Calculated properties

r2SCAN+rVV10 gives In2S5 (Cc) an isochoric heat capacity (50 K) of 52.5 J/(mol K), an isochoric heat capacity (100 K) of 95.9 J/(mol K), an isochoric heat capacity (200 K) of 141.4 J/(mol K), an isochoric heat capacity (298 K) of 157.5 J/(mol K), an isochoric heat capacity (600 K) of 170.1 J/(mol K) and an isochoric heat capacity (1000 K) of 172.9 J/(mol K).
PBEsol predicts that ScYN2 (Pmmm) has a lowest optical phonon at the zone centre (negative if imaginary) of 124.3 cm⁻¹, a mean linear thermal expansion coefficient at 300 K of 9.335 10⁻⁶/K, a mean Grüneisen parameter at 300 K of 2.019, a heat capacity at constant pressure at 300 K of 81.60 J/(mol K) and an entropy at 298.15 K of 76.28 J/(mol K).
r2SCAN gives NiPdPt2 (R3m) an energy above hull of 9 meV/atom, a cohesive energy of 5.14 eV/atom, a states at Fermi level of 0.59 per eV per atom, an unenhanced Sommerfeld coefficient of 5.52 mJ/(mol K²), a density of 16.09 g/cm³ and a formation energy with spin-orbit coupling of -0.103 eV/atom.
PBEsol+DMFT predicts that Sc5Fe4Pd (P4/mmm) has an electronic heat capacity coefficient γ of 108.7 mJ/(mol K²).
r2SCAN predicts that NiPt3Zn2 (P4/mmm) has an energy above hull of 49 meV/atom, a cohesive energy of 4.52 eV/atom, a states at Fermi level of 0.42 per eV per atom, an unenhanced Sommerfeld coefficient of 5.88 mJ/(mol K²), a density of 15.53 g/cm³ and a formation energy with spin-orbit coupling of -0.390 eV/atom.
r2SCAN gives TiVFe (Amm2) an energy above hull of 35 meV/atom, a cohesive energy of 4.79 eV/atom, a states at Fermi level of 0.58 per eV per atom, an unenhanced Sommerfeld coefficient of 4.08 mJ/(mol K²) and a density of 6.26 g/cm³.
r2SCAN predicts that AuBe5-type ZrNi5 (F-43m) has an energy above hull of 0.0 meV/atom, a cohesive energy of 5.13 eV/atom, a states at Fermi level of 0.68 per eV per atom, an unenhanced Sommerfeld coefficient of 9.66 mJ/(mol K²) and a density of 8.70 g/cm³. In the lab, it shows a Sommerfeld coefficient of 34.5 mJ/(mol K²) (AuBe5 type).
harmonic phonons in HSE06 (as a correction to r2SCAN's) predicts that α-Be3N2 has a ratio of the lowest phonon gap's upper edge to its lower (1 if there is no gap) by HSE06 of 1.03, a zero-point energy by HSE06 of 119.4 meV per atom, a vibrational entropy at 298 K by HSE06 of 31.5 J/(mol K) and a harmonic heat capacity at 298 K by HSE06 of 61.0 J/(mol K). As measured, it has a standard entropy of 34.129 J/(mol K) (α, single crystal, 298.15 K, low-temperature calorimetry) and a heat capacity of 64.8 J/(mol K) (298 K).